DFT-r2SCAN run on BaCaTaN₃ (space group Cmcm, orthorhombic) finished: conduction-band effective mass along c = 0.39 m_0, electron mass parallel to the a-axis = 0.54 m_0, effective electron mass in the b direction = 0.85 m_0
r2SCAN+rVV10 run on CH6BeBr3P (space group Pc) finished: electron effective mass perpendicular to the bc plane = 0.66 m_0, effective electron mass in the b direction = 0.66 m_0, conduction-band effective mass along c = 1.3 m_0
DFT-r2SCAN run on TlNd(SeO₄)₂ (space group C2/m, monoclinic) finished: effective electron mass in the b direction = 0.57 m_0, me* at 21° from [101̄] = 0.86 m_0, electron effective mass in a direction tilted 22 degrees from the perpendicular to the ab plane = 1.6 m_0
DFT-r2SCAN run on BaAgF4 (space group I4/mcm) finished: conduction-band effective mass parallel to the ab plane = 25 m_0
DFT-r2SCAN run on Na₂Mn(NH₂)₄ (space group P2₁/c, monoclinic) finished: electron effective mass in a direction tilted 4 degrees from the perpendicular to the ab plane = 0.42 m_0, effective electron mass in the b direction = 0.45 m_0, electron m* at 4° relative to the a axis = 0.51 m_0
DFT-r2SCAN run on Sr₃Ga₁₀TiO₂₀ (space group C2/m, monoclinic) finished: conduction-band effective mass along c = 1.2 m_0, effective electron mass in the b direction = 24 m_0, electron effective mass perpendicular to the bc plane = 38 m_0
r2SCAN+rVV10 run on CsRb₃Au₂P₂ (space group Pm, monoclinic) finished: effective electron mass in the b direction = 0.22 m_0, electron m* at 12° relative to the a axis = 0.52 m_0, electron effective mass in a direction tilted 12 degrees from the perpendicular to the ab plane = 0.63 m_0
r2SCAN+rVV10 run on RbSrTaS4 (space group P21/m) finished: effective electron mass in the b direction = 0.70 m_0, me* at 13° from c = 1.6 m_0, mn* at 13° to the bc-plane normal = 4.2 m_0
DFT-r2SCAN run on Sr₂Hg(BO₃)₂ (space group C2/m, monoclinic) finished: effective electron mass in the b direction = 0.39 m_0, me* at 11° from c = 0.50 m_0, mn* at 11° to the bc-plane normal = 1.1 m_0
r2SCAN+rVV10 run on KAgSe2 (space group C2/c) finished: effective electron mass in the b direction = 0.34 m_0, electron m* at 5° relative to the a axis = 0.58 m_0, electron effective mass in a direction tilted 5 degrees from the perpendicular to the ab plane = 1.6 m_0
r2SCAN+rVV10 run on SrAg₂SnSe₃S (space group P1, triclinic) finished: me* at 2° from [110] = 0.19 m_0, me* at 2° from [101] = 0.30 m_0, me* at 2° from [011] = 0.44 m_0
DFT-r2SCAN run on FeGa₂Se₄ (space group I4̄, tetragonal) finished: conduction-band effective mass parallel to the ab plane = 4.0 m_0, conduction-band effective mass along c = 1.7 m_0
DFT-r2SCAN run on CaEu₂TeO₆ (space group R3̄, rhombohedral) finished: conduction-band effective mass parallel to the ab plane = 0.61 m_0, conduction-band effective mass along c = 0.53 m_0
DFT-r2SCAN run on Rb₅Co₂O₄ (space group P1̄, triclinic) finished: effective electron mass in the b direction = 9.9 m_0
r2SCAN+rVV10 run on KCu₂TaSe₄ (space group Ama2, orthorhombic) finished: electron mass parallel to the a-axis = 0.77 m_0, conduction-band effective mass along c = 2.0 m_0, effective electron mass in the b direction = 14 m_0
r2SCAN+rVV10 run on Cs₃YU₂Te₆ (space group C2/m, monoclinic) finished: electron mass parallel to the a-axis = 0.35 m_0, effective electron mass in the b direction = 0.35 m_0, electron effective mass perpendicular to the ab plane = 0.60 m_0